FeInCr2O8 [C2/m] by r2SCAN+U → iron electric field gradient (Vzz) -6.63 ×10²¹ V/m², electric field gradient asymmetry η at the iron nucleus 0.15, indium electric field gradient (Vzz) 5.85 ×10²¹ V/m², electric field gradient asymmetry η at the indium nucleus 0.09, absolute value of the nuclear quadrupole coupling constant of indium 109 MHz, highest ν_NQR(In) 18.2 MHz
Hf₂CoNi [P4/mmm, no. 123] by DFT (r2SCAN) → mean Bader basin volume V_Bader of Hf 14.2 Å3, mean Bader basin volume V_Bader of Co 17.4 Å3, mean Bader basin volume V_Bader of Ni 17.6 Å3
La₂PtCuSi₄ [Amm2, no. 38] by DFT (r2SCAN) → D(EF) 0.24 per eV per atom
Hf₃Pt₂ [P-3m1, no. 164] by hybrid DFT (HSE06) (remark: without LO-TO splitting) → highest phonon wavenumber at q = 0 (without LO–TO splitting) 143 cm-1
Rb2Zn(SO4)2·6H2O [P21/c] by r2SCAN shifted to the HSE06 gap → photon energy hν at the 1 per micron onset of direct absorption 7.98 eV, theoretical absorption onset energy minus bandgap 1.13 eV, photon energy hν at the 10 per micron onset of direct absorption 8.92 eV, α at 589 nm (direct transitions only) 0.00 per μm, theoretical maximum power conversion efficiency of a 0.5 μm thick solar cell from direct absorption 0.0 %
V₂O₅ [C2/m, no. 12], interstitial vanadium by r2SCAN+rVV10 with HSE06 band edges (remark: further charges may be stable) → no-phonon line energy for electron trapping by the defect in charge state +4 1.72 eV, relaxation energy for electron capture in charge state +4 0.36 eV, average phonon energy for electron capture in charge state +4 66 meV, lower bound to the Huang-Rhys S factor for electron capture at a centre in charge state +4 5.4, PL band maximum ħω_max for radiative capture of a CBM electron in charge state +4 1.36 eV
ZrTiAgAu [P4mm, no. 99] by DFT (r2SCAN) → Fermi-level density of states g(EF) in the presence of SOC 0.55 per eV per atom
Fr3NbF7 [Cm] by DFT (r2SCAN) → mean Bader basin volume V_Bader of Fr 41.6 Å3, mean Bader basin volume V_Bader of Nb 10.6 Å3, mean Bader basin volume V_Bader of F 16.1 Å3
WSi₂(001) (I4/mmm) with a PdCoO₂(0001) (R-3m) overlayer, lattice match 4 by r2SCAN+rVV10 → separation work 5.65 J m-2, shortest distance across the interface 2.16 Å, work function difference (film minus the substrate) -0.0880 eV
Cr₂NiIr₃ [P-62m, no. 189], double counting: fixed, bands: pbesol, kelvin: 600 by PBEsol+DMFT at 600 K with a fixed double counting → magnetic-ion contribution to the states at the poorer edge of the DMFT gap (0 if there is no gap or a wide band sets it) 0.00 %
TlVF4 [P21/m] by r2SCAN+U shifted to the HSE06 gap → index of refraction for b-polarized light (589 nm) 1.68, 589 nm refractive index along an indicatrix axis inclined at 9° to a 1.69, refractive index at 589 nm for light polarized nearly perpendicular to the ab plane 1.71
ZrTiAu₄ [P4/mmm, no. 123] by DFT (r2SCAN) → electric field gradient asymmetry η at the zirconium nucleus 0.00, highest ν_NQR(Zr) 0.272 MHz, titanium electric field gradient (Vzz) 1.08 ×10²¹ V/m², electric field gradient asymmetry η at the titanium nucleus 0.00